Computed values

r2SCAN-L gives D019 Ti3Sn (P63/mmc) (remark: doubtful: it includes the strain energy of another functional's geometry) a formation energy of -0.28 eV per atom. r²SCAN predicts that tetragonal nickel zinc antimonide Ni7ZnSb2 (I4/mmm) has a formation energy of -0.06 eV per atom. mBEEF predicts that hexagonal strontium tantalum oxide SrTa4O11 (P6322) (remark: doubtful: it includes the strain energy of another functional's geometry) has a formation energy of -3.15 eV per atom. r²SCAN predicts that tetragonal Mn3Rh12Ir intermetallic (P4/mmm) has a formation energy of -0.17 eV per atom. r2SCAN+D3(BJ) gives trigonal Ti3STe5 (P3m1) a formation energy of -0.95 eV per atom. r²SCAN predicts that tetragonal Ag2CuIn intermetallic (I4/mmm) has a formation energy of 0.03 eV per atom. r²SCAN gives monoclinic MgAuSe2O6 (C2/m) a formation energy of -1.06 eV per atom. r2SCAN+U gives knebelite (FeMnSiO4) a formation energy of -2.36 eV per atom. r2SCAN+U+rVV10 predicts that triclinic cesium cadmium cobalt chloride CsCdCo2Cl8 (P-1) has a formation energy of -1.21 eV per atom. PET-OMAD-S+D3(BJ) (machine-learned potential) predicts that RbHg2AlTe4 (I222) (remark: doubtful: it relaxed to a cell whose proportions differ from the given one's by over 8%) has a formation energy of -0.35 eV per atom. r²SCAN predicts that orthorhombic cobalt germanide Co5Ge (Cmmm) has a formation energy of 0.03 eV per atom. r²SCAN predicts that trigonal Np2H2TeS (P-3m1) has a formation energy of -1.37 eV per atom. r2SCAN+rVV10 predicts that rhombohedral potassium actinium neptunium telluride K4Ac3NpTe8 (R-3m) has a formation energy of -1.67 eV per atom. r²SCAN gives YRu2As2 (I4/mmm) a formation energy of -0.79 eV per atom. GGA-PBEsol predicts that InAl4N2As3 (I-4m2) has a formation energy of -0.42 eV per atom. r2SCAN+rVV10 gives monoclinic NiSi2Sb (C2/m) a formation energy of -0.23 eV per atom. r2SCAN+rVV10 predicts that monoclinic tantalum rhodium telluride Ta2RhTe6 (C2/m) has a formation energy of -0.39 eV per atom. r²SCAN gives scheelite-type barium tungstate (initial structure: C2/c) (remark: doubtful: a label or description may not fit the structure that was computed) a formation energy of -2.88 eV per atom. In experiments on it, the formation enthalpy is -2.947 eV/atom (298 K). r²SCAN gives rhombohedral BaPtB2O6 (R-3) a formation energy of -2.19 eV per atom. r2SCAN+rVV10 predicts that tetragonal HfCs2Br4F2 (I4/mmm) has a formation energy of -2.50 eV per atom. r²SCAN predicts that cubic holmium osmium silicide Ho3Os4Si13 (Pm-3n) has a formation energy of -0.46 eV per atom. r²SCAN predicts that monoclinic dimethyltellurium diiodide (C2/c) has a formation energy of -0.16 eV per atom. LDA predicts that tetragonal ordered Cd0.5Zn0.5GeSb2 (I-4) has a formation energy of 0.04 eV per atom. PET-MAD-S 1.6 (machine-learned potential) gives Pd2Pb (Pnma) a formation energy of -0.28 eV per atom. r2SCAN+rVV10 gives AgInZrTe4 (Pm) (no spin) a formation energy of -0.59 eV per atom. GGA-PBEsol gives Nb3Ru2Cu (P4/mmm) a formation energy of -0.06 eV per atom. r2SCAN+U predicts that rhombohedral Cr2ZnGeO6 (R3) has a formation energy of -2.09 eV per atom. r²SCAN gives tetragonal Mg2Au6Zn intermetallic (P42/mnm) a formation energy of -0.39 eV per atom. HSE gives MoMnFeAl (F-43m) a formation energy of 0.42 eV per atom. r²SCAN gives rhombohedral Hf3NbV8 intermetallic (R3m) a formation energy of 0.02 eV per atom. PET-OMAD-S (machine-learned potential) predicts that InAl2N3 (Amm2) has a formation energy of -0.73 eV per atom. HSE predicts that Y4ScAg5 (P4/mmm) (remark: doubtful: it includes the strain energy of another functional's geometry) has a formation energy of -0.34 eV per atom.